{"compound": "rhombohedral BaGeS2O8", "space_group": "R-3m", "method": "r2SCAN meta-GGA", "ΔE_f [eV per atom]": -1.85}
{"compound": "orthorhombic Ni2VSi3", "space_group": "Ibam", "method": "GGA-PBEsol", "ΔE_f [eV per atom]": -0.32}
{"compound": "trigonal Ga2In2MgSr", "space_group": "P-3m1", "method": "r2SCAN meta-GGA", "ΔE_f [eV per atom]": -0.32}
{"compound": "Ba2IrPtSe6", "space_group": "Fm-3m", "method": "MACE-MPA-0 (machine-learned potential)", "ΔE_f [eV per atom]": -0.67}
{"compound": "tetragonal RhPtMo2", "space_group": "I4/mmm", "method": "r2SCAN meta-GGA", "ΔE_f [eV per atom]": -0.26}
{"compound": "triclinic PTeS2", "space_group": "P1", "method": "GGA-PBEsol", "ΔE_f [eV per atom]": -0.03}
{"compound": "TaNb3Co8", "space_group": "Imm2", "method": "GGA-PBEsol", "ΔE_f [eV per atom]": -0.21}
{"compound": "tetragonal Al2FeMn", "space_group": "I4/mmm", "method": "r2SCAN meta-GGA", "ΔE_f [eV per atom]": -0.29}
{"compound": "orthorhombic W3Ta2Nb", "space_group": "Cmm2", "method": "r2SCAN meta-GGA", "ΔE_f [eV per atom]": -0.02}
{"compound": "monoclinic AlInS2", "space_group": "C2/m", "method": "r²SCAN+rVV10", "ΔE_f [eV per atom]": -0.95}
{"compound": "Pt2Si2S3O3", "space_group": "Cm", "method": "GGA-PBEsol", "remark": "doubtful: it includes the strain energy of another functional's geometry", "ΔE_f [eV per atom]": -1.05}
{"compound": "tetragonal AlHg2NaS4", "space_group": "I-42m", "method": "HSE06 hybrid DFT", "ΔE_f [eV per atom]": -0.77}
{"compound": "orthorhombic ReP3", "space_group": "Pnma", "method": "r2SCAN meta-GGA", "ΔE_f [eV per atom]": -0.41}
{"compound": "tetragonal AlCsSi", "space_group": "P4/nmm", "method": "r²SCAN+rVV10", "ΔE_f [eV per atom]": -0.14}
{"compound": "Cd3ZnS3Se", "space_group": "P3m1", "method": "GGA-PBEsol", "ΔE_f [eV per atom]": -0.64}
{"compound": "hexagonal SnPdLi", "space_group": "P63/mmc", "method": "r2SCAN meta-GGA", "ΔE_f [eV per atom]": -0.57}